Calculated properties

Q: What does r²SCAN+rVV10 give for tetragonal AlCdBO4 [I-4]?
A: The total magnetic moment per formula unit is 0.00 μB.

Q: What does DFT-PBE give for cubic CuFCl [F-43m] (remark: another spin order may be lower)?
A: The net magnetisation per formula unit is 1.00 μB.

Task: estimate the SCAN result for trigonal molybdenum manganese phosphide MoMnP2 [P-3m1] (remark: another spin order may be lower).
Answer: total spin moment 2.10 μB/formula unit

Task: estimate the vdW-DF3-opt2 result for B2 PdLu.
Answer: total spin moment per formula unit 0.00 μB

Task: estimate the DFT-PBEsol result for triclinic Ag2RuO6As [P-1].
Answer: magnetic moment per formula unit 0.00 μB

Task: estimate the DFT-PBE result for hexagonal intermetallic Hf3Ta2Ir3 [P63/mcm].
Answer: magnetic moment 0.00 μB/formula unit

Q: What does DFT (r2SCAN) give for cubic intermetallic La4Ru3 [I-43d]?
A: The total magnetic moment is 0.00 μB/formula unit.

Task: estimate the hybrid DFT (HSE06) result for rhombohedral CrMn2GeS6 [R3].
Answer: magnetic moment per formula unit 10.23 μB

Q: What does hybrid DFT (HSE06) give for tetragonal intermetallic Dy2CuGa [P4/mmm] (remark: not the ground state)?
A: The magnetic moment is 10.56 μB per formula unit.

Task: estimate the DFT (r2SCAN) result for hexagonal scandium tungsten nitride ScW3N6 [P63/mcm].
Answer: magnetic moment 0.00 μB per formula unit

Task: estimate the optB86b-vdW result for Ag2HgI2 [C2/m].
Answer: total spin moment per formula unit 0.00 μB

Task: estimate the DFT (r2SCAN) result for orthorhombic rubidium lead oxide Rb2PbO3 [Pnma].
Answer: net magnetic moment 0.00 μB per formula unit

Task: estimate the DFT-PBE result for vacancy-ordered double perovskite K2TiCl6 [Fm-3m].
Answer: net magnetisation per formula unit 0.00 μB

Q: What does DFT-PBEsol give for cubic intermetallic W2ReTc [Fm-3m]?
A: The magnetic moment is 0.00 μB per formula unit.

Q: What does DFT (r2SCAN) give for rhombohedral lithium strontium rhenium nitride Li3SrReN3 [R-3]?
A: The net moment is 0.00 μB/formula unit.

Q: What does r²SCAN+rVV10 give for monoclinic gold niobium iodide AuNbI6 [C2/c]?
A: The magnetic moment is 0.00 μB per formula unit.

Task: estimate the hybrid DFT (HSE06) result for Sr2RuTlO6 [Fm-3m] (remark: not the ground state).
Answer: total magnetic moment 3.0 μB per formula unit

Task: estimate the DFT (LDA) result for tetragonal intermetallic NaGa2Al2 [I4/mmm].
Answer: magnetic moment 0.00 μB per formula unit

Task: estimate the DFT (r2SCAN) result for monoclinic tin oxide Sn3O4 [P21/c].
Answer: magnetic moment 0.00 μB/formula unit

Task: estimate the DFT (r2SCAN) result for orthorhombic zirconium molybdenum nitride Zr3MoN5 [Pnma].
Answer: magnetic moment per formula unit 0.00 μB

Q: What does DFT (r2SCAN) give for LaGdRu6C2 [Fm-3m]?
A: The net moment per formula unit is 6.91 μB.

Task: estimate the DFT (r2SCAN) result for orthorhombic lanthanum platinum oxide LaPtO3 [Pbcm].
Answer: total spin moment 0.00 μB/formula unit

Q: What does r²SCAN+U give for monoclinic KMnGa2(PO4)3·2H2O [C2/c]?
A: The total spin moment is 5.0 μB per formula unit.

Q: What does DFT (r2SCAN) give for rhombohedral sodium strontium gadolinium telluride NaSr2GdTe4 [R-3m]?
A: The net magnetic moment is 0.00 μB per formula unit.